Computed values

crystal & space group & system & functional & remark & result & expt. \\
\hline
Ge(TeO3)2 & P21/c & - & DFT (r2SCAN) & - & temperature coefficient of the conduction band edge at room temperature (fixed lattice) -0.58 meV/K; conduction band edge shift due to zero-point motion in a fixed cell -303 meV; electron–phonon renormalisation of the conduction band minimum at room temperature with fixed lattice parameters -402 meV & - \\
C12H18N4Se2 & C2/c & - & r2SCAN+rVV10 & - & Se 4p electron count per atom (filled states) 4.5; DOS-weighted average of E − E_VBM over occupied Se 4p states -1.51 eV & - \\
Ca2MnNbO6 & P21/c & - & r2SCAN+U and HSE06 & - & high-frequency dielectric constant 4.81; ionic dielectric constant ε_ion 24.6; index of refraction 2.19; optical anisotropy Δn 0.080; sub-gap reflectivity R 0.140; electronic dipole polarizability 15.6 Å³ per formula unit & - \\
titanite-type CaAlSiO4F & - & - & DFT (r2SCAN) & - & strongest IR peak position 444 cm-1; IR intensity of the most intense mode 794 km/mol; total infrared intensity 5281 km/mol; highest longitudinal-optic (LO) polar mode frequency 1034 cm-1 & - \\
kyanite-type Al2GeO5 & - & start: r²SCAN, carriers: holes & G0W0@r2SCAN, with spin-orbit coupling where it matters, averaged at 300 K, over all directions & - & average hole effective mass (G0W0) 2.48 m₀ & - \\
Fr2NbOF5 & I4mm & uniaxial [100] strain of -4.5% & DFT (PBEsol) & without LO-TO splitting & highest phonon wavenumber at q = 0 (without LO–TO splitting) 868 cm-1 & - \\
SrCaAu2Zn & Imm2 & uniaxial [001] strain of +1% & PET-MAD-S 1.6 (machine-learned potential) & - & minimum optical phonon frequency ω_min at the Γ point (imaginary modes negative) 52.04 cm-1 & - \\
RbMnGaF6 & P312 & - & hybrid DFT (HSE06) & - & calculated electronic band gap 5.08 eV & - \\
CuPt-ordered In2AsP & R3m & interstitial H & r2SCAN+rVV10 with HSE06 band edges & - & charge-state transition level (0/+1) referenced to the VBM 0.82 eV; charge-state transition level (0/+1) under the CBM 0.01 eV & - \\
Rb2CuCoBr6 & P-1 & - & r2SCAN+U+rVV10 & - & calculated electronic band gap 0.54 eV & - \\
ScW2 & Fd-3m & - & DFT (r2SCAN) & - & density of states at the Fermi energy including spin-orbit interaction 1.05 per eV per atom; E_coh with spin-orbit coupling 6.30 eV per atom & - \\
In2S3 & Imm2 & - & r2SCAN+rVV10 & - & E_hull 69 meV per atom; crystal binding energy relative to isolated atoms 3.61 eV per atom; density 4.18 g/cc & In2S3 (I41/amd): cohesive energy = 3.45 eV per atom (heats of formation); In2S3 (β, I41/amd): density = 4.613 g/cm³ (single crystal) \\
Pb4ZnSeTe4 & I4/mmm & - & DFT (r2SCAN) & - & strong-absorption onset (α = 10 μm⁻¹) 1.464 eV; R at 589 nm 57.06 %; refractive index n (λ = 589 nm) 5.558; optical extinction coefficient at a wavelength of 589 nm 2.961; refractive index n (λ = 193 nm) 1.222; optical extinction coefficient at a wavelength of 193 nm 1.350 & - \\
KAsF6 & R-3m & Si on As's site & r2SCAN with HSE06 band edges & further charges may be stable & ZPL energy for electron capture by the 0 charge state 4.00 eV; reorganization energy for electron capture by the q = 0 defect 2.63 eV; mean phonon energy of the q → q − 1 electron-capture transition with q = 0 64 meV; Huang–Rhys factor (lower bound) for electron capture in the 0 charge state 41.2; classical barrier for nonradiative electron capture in the 0 charge state 0.18 eV; emission peak energy for radiative electron capture in charge state 0 1.38 eV & - \\
Li5BSe4 & Pmmn & - & DFT (r2SCAN) & - & E_hull 58 meV per atom; crystal binding energy relative to isolated atoms 3.49 eV per atom; density 3.16 g/cc & - \\
Ga3AlN4 & Cm & - & DFT (r2SCAN) & - & binding energy Eb of the Frohlich hole polaron 144 meV; large-polaron binding energy for electrons 49 meV & - \\